{"formula": "Mo2CeCsO8", "sg": "P-3m1, no. 164", "xc": "r2SCAN+U", "theoretical VBM–CBM gap [eV]": 1.4}
{"formula": "MnCu3Al4", "sg": "P4/mmm", "case": "neutral Al vacancy (14-fold site), 32-atom cell, from the pure elements", "xc": "TM", "remark": "doubtful: it includes the strain energy of another functional's geometry", "energy of formation [eV]": 1.9}